At the DFT-r2SCAN level, CuMgF6 (P312) shows a distance to the convex hull of 103 meV atom⁻¹, a cohesion energy of 3.53 eV per atom and a density ρ of 3.85 g/cm³. At the DFT-r2SCAN level, Sr2InRuO6 (C2/m) shows a distance to the convex hull of 0.0 meV atom⁻¹, a cohesion energy of 5.15 eV per atom and a density ρ of 6.21 g/cm³. According to r2SCAN and r2SCAN+rVV10, SrCa8Bi6 (R-3) has a static dielectric constant κ of 14.6. According to DFT-r2SCAN, Co12In4C3 (P4/mmm) has a volume of 11.6 Å³ per atom. According to DFT-r2SCAN, Ni2AsTe (P-6m2) has a reflectance at 450 nm of 46 %, a reflectance at 550 nm of 65 %, a reflectance at 633 nm of 68 % and a reflectance at 650 nm of 69 %. At the DFT-r2SCAN level, orthorhombic FeB4 shows a formation energy of -0.09 eV per atom. At the r2SCAN+rVV10 level, K2AgTaSe4 (Fddd) shows a main component Vzz of the EFG tensor at Ta of -5.68 ×10²¹ V/m², an electric field gradient asymmetry η at the tantalum nucleus of 0.05, a size of the Ta NMR quadrupolar coupling CQ of 435 MHz, a max. NQR freq. (Ta) of 93.3 MHz, a main component Vzz of the EFG tensor at Se of 10.9 ×10²¹ V/m² and an electric field gradient asymmetry η at the selenium nucleus of 0.28. According to DFT-HSE06, Sc_{i} in Sc3GaO6 (R-3) has a (+1/0) CTL above the VBM of 5.48 eV and a (+1/0) CTL below the CBM of 0.78 eV. At the DFT-r2SCAN level, GaAl2BP4 (R3m) (+2.4% biaxial strain parallel to (0001)) (remark: doubtful) shows an average high-frequency dielectric constant of 8.829 and a long-wavelength refractive index n∞ averaged over polarisation directions of 2.971. According to DFT-r2SCAN, the (101) surface of Sc4Zn (I4/mmm) (6.4 Å film) has an average nearest-neighbour interatomic distance of 2.829 Å, a film thickness (nucleus to nucleus) of 4.999 Å and a shortest interatomic distance d_min of 2.577 Å. According to DFT-PBEsol, Mn substituting for V in YV4Fe8 (I4/mmm) (1 in 8) (remark: doubtful) has a DOS within ~0.4 eV of EF of 1.184 states/eV per atom, a spin polarization near the Fermi level of -3.87 %, a M_tot per cell of 15.47 μB and a maximum local spin moment of 1.366 μB. According to PET-OMat-S (machine-learned potential), Sc2MnS (Cmcm) (remark: doubtful: it relaxed to a cell whose proportions differ from the given one's by over 8%) has a G_Hill of 45.59 GPa, a VRH-averaged elastic modulus E of 116.5 GPa, a polycrystalline Poisson's ratio ν (Hill average) of 0.278, an aggregate compressional wave velocity VP of 6.012 km/s, a vt (polycrystal) of 3.333 km/s and a θD from elastic constants of 422.6 K. At the r2SCAN+rVV10 level, Sr2Ge2Bi (Cmmm) shows a (ρλ)_max (worst transport axis) of 31.5 ×10⁻¹⁶ Ω m². According to r2SCAN+rVV10, La8As3Te4S (R-3m) has an unscreened intraband plasma energy of 2.97 eV, a minimum unscreened plasma energy over polarizations of 2.47 eV, a position of the lowest plasmon resonance of 1.55 eV, a width of the transparent region above the plasmon frequency of 0.00 eV, a total solar absorptance of an opaque surface of 61 % and a visible light transmittance of a 10 nm film of 67 %. At the DFT-r2SCAN level, Ca6Al7O16 (I-43d) (at 600 K) (remark: metallic, and in good metals electrons carry most of the heat; the lattice part leaves out scattering by electrons, so may be too high) shows a lattice thermal conductivity of 2.6 W m-1 K-1, a monoisotopic lattice thermal conductivity of 2.6 W m-1 K-1, a κ_lat (grain size 100 nm) of 2.1 W m-1 K-1, a lattice thermal diffusivity of 1.0 mm²/s, an isochoric heat capacity Cv of 2.52 MJ/(m³ K) and a specific-heat-weighted anharmonic phonon linewidth in percent of frequency of 4.7. At the r2SCAN+rVV10 level, C9H20Br5N (I-4) shows an electron effective mass of 0.96 m0.